potassium difluorophosphate (Pnma), (210) facet, F-terminated, with OF beneath by r2SCAN meta-GGA => specific surface energy 0.14 J m⁻²
filled skutterudite CeOs4P12 by PBE+D3 => spin magnetic moment of Ce 0.00 μB
As2In5P2Sb (R3m) by DFT (PBEsol) => lowest zone-center optical phonon frequency (negative if imaginary) 27.52 cm⁻¹
As3SbY4 (Cmmm) by r2SCAN+rVV10 => N(EF) with SOC 0.09 per eV per atom
CaHf7O15 (P-1) by r2SCAN shifted to the HSE06 gap => refractive index in the long-wavelength limit 2.05, clamped-ion dielectric permittivity ε(∞) 4.19, refractive index at 589 nm 2.08, zero-frequency electronic birefringence Δn(0) 0.046, birefringence (λ = 589 nm) 0.050, νd 48
EuGeKS4 (P21) by B3LYP => ΔHf -1.24 eV atom⁻¹
Ru4Si3(001) on a NaScO2(10-14) substrate by r2SCAN+rVV10 with HSE06 band edges (remark: this method failed a lab check: a barrier's change between two metals on one substrate) => electron barrier height 2.04 eV, hole barrier height 3.75 eV
MgO6Si2Zn (C2/c) by r2SCAN meta-GGA => pressure derivative of the band gap 20.7 meV/GPa, calculated band-gap deformation potential dE_g/d ln V -1.85 eV, calculated change in the smallest direct energy gap per unit volumetric strain -1.38 eV, bulk modulus (K) 89.3 GPa
Cu2InAlSe2S2 (C2) by HSE06+SOC => intrinsic carrier conc. (T = 900 K) 1.2e+15 cm^-3
Au3CuGe (P21/m) by r2SCAN meta-GGA => intraband plasma frequency 5.70 eV, Fermi velocity vF (rms) 9.06 ×10⁵ m/s, λ × ρ0 14.5 ×10⁻¹⁶ Ω m², minimum plasma energy ħω_p 4.08 eV, largest intraband plasma frequency 6.93 eV, product of bulk resistivity and mean free path (ρ0λ) along the optimal axis 10.3 ×10⁻¹⁶ Ω m²
N6WZr3 (Cmc21) by DD-r2SCANH with spin-orbit coupling => calculated energy gap 2.68 eV
C24H24Cl6Sb (P-1) by r2SCAN+rVV10 => ħω_p (intraband, unscreened) 0.87 eV, unscreened plasma energy (minimum over polarisation directions) 0.05 eV, ħω of the lowest plasmon 0.88 eV, interband transition threshold 6.27 eV, optical transparency window width ΔE above the plasmon 5.39 eV, solar absorptance at zero transmittance 87 %
As4Ba3Na4 (Immm) by r2SCAN+rVV10 shifted to the HSE06 gap => refractive index at 589 nm for light polarized along a 3.33, refractive index along the b axis at 589 nm 3.35, refractive index along the c axis at 589 nm 3.22
F6PtZn (R-3), Li on the Zn site (Li(Zn)) by r2SCAN with HSE06 band edges (remark: further charges may be stable) => acceptor level (-1/0) above Ev 1.48 eV, acceptor level (-1/0) below Ec 2.88 eV
Mn2FeRuN4 (P1), 99Ru Mössbauer spectrum by r2SCAN meta-GGA => δ(Ru) relative to metallic Ru -0.17 mm/s, quadrupole coupling eQV_zz at the Ru site -0.31 mm/s, Vzz(Ru) -4.04 ×10²¹ V/m², Ru-site field-gradient asymmetry parameter 0.56
LiCuTe (P4/nmm) by r2SCAN shifted to the HSE06 gap => calculated energy difference ΔE (absorption onset minus band gap) 0.31 eV, absorption threshold for vertical transitions at α = 10 μm⁻¹ 2.68 eV, α_direct at λ = 589 nm 0.00 per μm, limiting efficiency of a 0.5-micrometre-thick solar cell based on the direct absorption spectrum 13.3 %
InLa4NSn (Cmcm) by r2SCAN meta-GGA => ħω_p (intraband, unscreened) 1.46 eV, unscreened plasma energy (minimum over polarisation directions) 1.37 eV, ħω of the lowest plasmon 11.26 eV, solar absorptance at zero transmittance 53 %, visible light transmittance of a 10 nm film 37 %, width of the photon-energy range with hyperbolic dispersion 0.00 eV
tetragonal strontium bismuth tantalate, O 1s core level, reference: IrO2, in space group 136 by r2SCAN meta-GGA => BE relative to the VBM 528.07 eV, chemical shift of the core level -1.93 eV, core-level shift excluding final-state screening -3.10 eV, screening correction to the initial-state core-level shift 1.17 eV
W(100) contact to ML MoSe2 by r2SCAN+rVV10 with HSE06 band edges (remark: the sheet didn't stay whole; this method failed a lab check: a barrier's change between two contacts, against spectra) => electron barrier height 0.819 eV, hole barrier height 0.986 eV
Bi2GaInS2 (Cm), +1.12% shear strain between [001] and [010] by HSE06+D3(BJ) => lowest zone-center optical phonon frequency (negative if imaginary) 48.00 cm⁻¹
CaFeO14P4V (P1) by r2SCAN+U => density of states effective mass for electrons 16 m_0, conduction band effective density of states Nc at 300 K 1.6e+21 cm^-3, spacing of the two lowest conduction bands in the spin channel of the CBM 0.01 eV, energy distance to the bottom of the conduction band of opposite spin 1.95 eV, mh* 21 m_0, hole density-of-states effective mass 9.3 m_0
Y3CTe (Cmcm) by r2SCAN meta-GGA => crystal binding energy relative to isolated atoms 5.35 eV atom⁻¹, ρ 5.74 g/cm3, spin-orbit-corrected formation energy per atom -0.897 eV atom⁻¹
AsIn2Rh5 (Pbam) by r2SCAN meta-GGA => mean atomic volume 15.3 Å3/atom
AgB2O4 (I-42d) by r2SCAN meta-GGA => energy above the hull (EAH) 0.0 meV atom⁻¹, crystal binding energy relative to isolated atoms 5.71 eV atom⁻¹, ρ 4.66 g/cm3
Ba2Bi4Ca3 (P21/c) by r2SCAN+rVV10 => calculated smallest direct gap 0.58 eV, calculated band gap with SOC 0.21 eV
IrZn15 (P-6m2) by SOGGA11 => DOS within ~0.4 eV of EF 0.227 states/eV per atom
Bi2Hf6Ni (P-62m) by r2SCAN meta-GGA => elastic shear modulus 66.1 GPa, E-modulus 168 GPa, Poisson ratio 0.27, ρ 13.4 g/cm3, bulk modulus (K) 120 GPa, universal anisotropy index A^U 0.17
B59N41 glass (ρ = 3.486 g/cm³) by r2SCAN+rVV10 (remark: a learned potential made the glass; the glass is under strong stress) => average Born dynamical charge of boron 1.48 e, average Born dynamical charge of nitrogen -2.13 e
Zr2Nb4Al3C3 (C2/c) by r2SCAN meta-GGA => elastic stiffness C44 108 GPa, elastic stiffness C55 108 GPa, elastic stiffness C66 108 GPa, elastic stiffness C15 0.0 GPa, elastic stiffness C25 0.0 GPa, elastic stiffness C35 1.4 GPa
MgAu5Zn4 (P4/mmm) by r2SCAN meta-GGA => average partial charge on magnesium by Bader partitioning 1.63 e, average partial charge on gold by Bader partitioning -0.82 e, average partial charge on zinc by Bader partitioning 0.62 e
BaSr2Pd (Cmcm) by r2SCAN+rVV10 => width of the photon-energy range with hyperbolic dispersion 0.00 eV, average imaginary part of the interband relative permittivity (800–2500 nm) 30
ClCrInO4 (C2/m) by r2SCAN meta-GGA => average partial charge on indium by Bader partitioning 2.01 e, average partial charge on chromium by Bader partitioning 2.24 e, average partial charge on chlorine by Bader partitioning -0.57 e, average partial charge on oxygen by Bader partitioning -0.92 e